Y2Sc3Ge4 [#62] by DFT (r2SCAN) → field gradient Vzz (Y) -1.94 ×10²¹ V/m², field gradient's asymmetry (Y) 0.72
BiPaSe4 [P2/m] by r2SCAN+rVV10 → field gradient Vzz (Bi) 12.8 ×10²¹ V/m², field gradient's asymmetry (Bi) 0.35, quadrupole coupling size (Bi) 131 MHz, highest NQR line (Bi) 21.6 MHz, field gradient Vzz (Pa) 18.0 ×10²¹ V/m², field gradient's asymmetry (Pa) 0.03
La2OS2 [#72] by DFT (r2SCAN) → field gradient Vzz (La) -17.0 ×10²¹ V/m², field gradient's asymmetry (La) 0.95, quadrupole coupling size (La) 84.8 MHz, highest NQR line (La) 16.4 MHz, field gradient Vzz (O) 0.20 ×10²¹ V/m², field gradient's asymmetry (O) 0.03
MnVI4 [#10] by r2SCAN+U+rVV10 → field gradient Vzz (Mn) -0.135 ×10²¹ V/m², field gradient's asymmetry (Mn) 0.94, quadrupole coupling size (Mn) 1.07 MHz, highest NQR line (Mn) 0.287 MHz, field gradient Vzz (V) 0.197 ×10²¹ V/m², field gradient's asymmetry (V) 0.98
ScNiGaN [P4/nmm] by DFT (r2SCAN) → field gradient Vzz (N) 0.79 ×10²¹ V/m², field gradient's asymmetry (N) 0.00, quadrupole coupling size (N) 0.389 MHz, highest NQR line (N) 0.292 MHz
Na4CoAuO5 [#63] by r2SCAN+U → field gradient Vzz (Co) 14.9 ×10²¹ V/m², field gradient's asymmetry (Co) 0.07, quadrupole coupling size (Co) 151 MHz, highest NQR line (Co) 32.3 MHz
Ca9Sn3N2 [#164] by DFT (r2SCAN) → field gradient Vzz (N) 0.10 ×10²¹ V/m², field gradient's asymmetry (N) 0.00, quadrupole coupling size (N) 0.048 MHz, highest NQR line (N) 0.036 MHz
lead palladium oxide [#74] by DFT (r2SCAN) → field gradient Vzz (Pb) -24.3 ×10²¹ V/m², field gradient's asymmetry (Pb) 0.65, field gradient Vzz (O) 6.20 ×10²¹ V/m², field gradient's asymmetry (O) 0.87, quadrupole coupling size (O) 3.84 MHz, highest NQR line (O) 1.04 MHz
MoNi3Pt3 [#176] by DFT (r2SCAN) → field gradient Vzz (Mo) 1.67 ×10²¹ V/m², field gradient's asymmetry (Mo) 0.00, quadrupole coupling size (Mo) 0.888 MHz, highest NQR line (Mo) 0.266 MHz, field gradient's asymmetry (Ni) 1
Ti2Ni2Ir2ZnAl [P-4m2] by DFT (r2SCAN) → field gradient Vzz (Ni) -2.82 ×10²¹ V/m², field gradient's asymmetry (Ni) 0.34, quadrupole coupling size (Ni) 11.0 MHz, highest NQR line (Ni) 5.62 MHz, field gradient's asymmetry (Zn) 0.00
CuRu2O6 [#136] by r2SCAN+U → field gradient Vzz (Cu) 15.1 ×10²¹ V/m², field gradient's asymmetry (Cu) 0.13, quadrupole coupling size (Cu) 80.5 MHz, highest NQR line (Cu) 40.4 MHz, field gradient Vzz (Ru) 7.62 ×10²¹ V/m², field gradient's asymmetry (Ru) 0.56
NH4CoPO4·H2O [#62] by r2SCAN+U+rVV10 → field gradient Vzz (N) 0.99 ×10²¹ V/m², field gradient's asymmetry (N) 0.85, quadrupole coupling size (N) 0.487 MHz, highest NQR line (N) 0.469 MHz, field gradient Vzz (Co) 10.1 ×10²¹ V/m², field gradient's asymmetry (Co) 0.37
Pd3Cu4Ag [#139] by DFT (r2SCAN) → field gradient Vzz (Cu) -0.56 ×10²¹ V/m², field gradient's asymmetry (Cu) 0.65, quadrupole coupling size (Cu) 2.97 MHz, highest NQR line (Cu) 1.58 MHz, field gradient Vzz (Ag) -0.05 ×10²¹ V/m², field gradient's asymmetry (Ag) 0.00
Rb3Mg2NpSe6 [#12] by r2SCAN+rVV10 → field gradient Vzz (Mg) 0.096 ×10²¹ V/m², field gradient's asymmetry (Mg) 0.49, quadrupole coupling size (Mg) 0.464 MHz, highest NQR line (Mg) 0.133 MHz
YNiIn2 [#63] by DFT (r2SCAN) → field gradient Vzz (In) 9.18 ×10²¹ V/m², field gradient's asymmetry (In) 0.04, quadrupole coupling size (In) 171 MHz, highest NQR line (In) 28.6 MHz
Sr2SeS [R-3m] by r2SCAN+rVV10 → field gradient Vzz (S) -0.52 ×10²¹ V/m², field gradient's asymmetry (S) 0.00, quadrupole coupling size (S) 0.869 MHz, highest NQR line (S) 0.435 MHz
Sc3CrAl3Ge2 [#189] by DFT (r2SCAN) → field gradient Vzz (Sc) 0.52 ×10²¹ V/m², field gradient's asymmetry (Sc) 0.71, quadrupole coupling size (Sc) 2.77 MHz, highest NQR line (Sc) 0.563 MHz, field gradient Vzz (Cr) -2.43 ×10²¹ V/m², field gradient's asymmetry (Cr) 0.13
BiP2O7 [P21] by DFT (r2SCAN) → field gradient Vzz (Bi) 11.0 ×10²¹ V/m², field gradient's asymmetry (Bi) 0.48, quadrupole coupling size (Bi) 113 MHz, highest NQR line (Bi) 18.4 MHz
Nb6FeAl [#200] by DFT (r2SCAN) → field gradient Vzz (Nb) 14.1 ×10²¹ V/m², field gradient's asymmetry (Nb) 0.32, quadrupole coupling size (Nb) 109 MHz, highest NQR line (Nb) 18.0 MHz, field gradient Vzz (Fe) 0.00 ×10²¹ V/m², field gradient Vzz (Al) 0.00 ×10²¹ V/m²
BaCaMg2Si2 [P-3m1] by DFT (r2SCAN) → field gradient Vzz (Ba) -3.83 ×10²¹ V/m², field gradient's asymmetry (Ba) 0.00, quadrupole coupling size (Ba) 21.9 MHz, highest NQR line (Ba) 10.9 MHz, field gradient Vzz (Ca) 0.21 ×10²¹ V/m², field gradient's asymmetry (Ca) 0.00
ScZr2Ni2 [C2/m] by DFT (r2SCAN) → field gradient Vzz (Sc) -2.51 ×10²¹ V/m², field gradient's asymmetry (Sc) 0.39, quadrupole coupling size (Sc) 13.4 MHz, highest NQR line (Sc) 2.82 MHz
LaCuAuGa2 [#44] by DFT (r2SCAN) → field gradient Vzz (La) 4.16 ×10²¹ V/m², field gradient's asymmetry (La) 0.59, quadrupole coupling size (La) 20.7 MHz, highest NQR line (La) 4.27 MHz, field gradient Vzz (Cu) 0.51 ×10²¹ V/m²
Sr2CdO2I2 [#14] by r2SCAN+rVV10 → field gradient Vzz (Sr) -13.0 ×10²¹ V/m², field gradient's asymmetry (Sr) 0.70, quadrupole coupling size (Sr) 96.0 MHz, highest NQR line (Sr) 15.4 MHz, field gradient Vzz (Cd) -30.4 ×10²¹ V/m², field gradient's asymmetry (Cd) 0.08
Gd2Sc2Ge2C [#139] by DFT (r2SCAN) → field gradient Vzz (C) 0.88 ×10²¹ V/m², field gradient's asymmetry (C) 0.01